{"formula": "IrRh3Sr2Ge4", "sg": "P-4m2, no. 115", "xc": "r2SCAN", "states at Fermi level with spin-orbit coupling [per eV per atom]": 0.26}
{"formula": "La6Sn3O2", "sg": "I4/mmm", "xc": "r2SCAN", "states at Fermi level with spin-orbit coupling [per eV per atom]": 0.48}
{"formula": "HfULiS4", "sg": "Imma, no. 74", "xc": "r2SCAN", "states at Fermi level with spin-orbit coupling [per eV per atom]": 0.22}
{"formula": "PaLa2Cs3S6", "sg": "C2/m, no. 12", "xc": "r2SCAN+rVV10", "states at Fermi level with spin-orbit coupling [per eV per atom]": 0.56}
{"formula": "La3Mg2Au3Sn", "sg": "Amm2", "xc": "r2SCAN", "states at Fermi level with spin-orbit coupling [per eV per atom]": 0.53}
{"formula": "IrU", "sg": "Cmcm, no. 63", "xc": "r2SCAN", "states at Fermi level with spin-orbit coupling [per eV per atom]": 1.55}
{"formula": "Sn6NiEr2", "sg": "Cmmm, no. 65", "xc": "r2SCAN", "states at Fermi level with spin-orbit coupling [per eV per atom]": 0.32}
{"formula": "InBi2", "sg": "P21/m", "xc": "r2SCAN+rVV10", "states at Fermi level with spin-orbit coupling [per eV per atom]": 0.37}
{"formula": "Pt2CaB2C", "sg": "I4/mmm, no. 139", "xc": "r2SCAN", "states at Fermi level with spin-orbit coupling [per eV per atom]": 0.14, "cohesive energy with spin-orbit coupling [eV/atom]": 5.98}
{"formula": "Pd12AlBi3", "sg": "P4/mmm", "xc": "r2SCAN", "states at Fermi level with spin-orbit coupling [per eV per atom]": 0.48}
{"formula": "Mg3PtAl3Si2", "sg": "P-62m", "xc": "r2SCAN", "states at Fermi level with spin-orbit coupling [per eV per atom]": 0.19, "cohesive energy with spin-orbit coupling [eV/atom]": 3.81}
{"formula": "Ga3IrLa8", "sg": "P6_3mc, no. 186", "xc": "r2SCAN", "states at Fermi level with spin-orbit coupling [per eV per atom]": 0.54}
{"formula": "AuRhMg3", "sg": "Cmcm, no. 63", "xc": "r2SCAN", "states at Fermi level with spin-orbit coupling [per eV per atom]": 0.36}
{"formula": "Zn5PdIr2Mg2", "sg": "P4/mbm, no. 127", "xc": "r2SCAN", "states at Fermi level with spin-orbit coupling [per eV per atom]": 0.39}
{"formula": "RhNi2Ta2", "sg": "P4/mbm, no. 127", "xc": "r2SCAN", "states at Fermi level with spin-orbit coupling [per eV per atom]": 0.34, "cohesive energy with spin-orbit coupling [eV/atom]": 6.27}
{"formula": "Ge3Te4", "sg": "C2/m, no. 12", "xc": "r2SCAN+rVV10", "states at Fermi level with spin-orbit coupling [per eV per atom]": 0.36}